DFT results

Q: What does PBEsol+DMFT give for Sr2Cu3O5 in Cmmm (+1% biaxial strain in the (010) plane)?
A: The Sommerfeld coefficient γ is 11.29 mJ/(mol K²).

Q: What does PET-OMAD-S (machine-learned potential) give for B2 ScAl?
A: The isotropically averaged linear thermal expansion coefficient (TEC) at 300 K is 13.54 ×10⁻⁶ K⁻¹, the average Grüneisen parameter at 300 K is 1.508, the heat capacity at 300 K under constant pressure is 45.90 J/(mol K) and the entropy at 298.15 K is 52.90 J/(mol K).

Task: estimate the r2SCAN result for intermetallic SrSn in Pnma.
Answer: energy above the convex hull 16 meV per atom, cohesive energy Ec 3.31 eV per atom, total density of states (TDOS) at EF 0.31 per eV per atom, bare electronic specific heat coefficient γ 1.48 mJ/(mol K²), ρ_calc 4.92 g/cm^3 and formation energy E_f calculated with spin–orbit coupling (SOC) -0.780 eV per atom
In the lab, SrSn (CrB type, Cmcm) shows a density of 5.02 g/cm³ (X-ray diffraction).

Task: estimate the r2SCAN result for FeCu8 in I4/mmm.
Answer: energy above the convex hull 78 meV per atom, cohesive energy Ec 3.90 eV per atom, total density of states (TDOS) at EF 0.43 per eV per atom, bare electronic specific heat coefficient γ 9.09 mJ/(mol K²) and ρ_calc 8.98 g/cm^3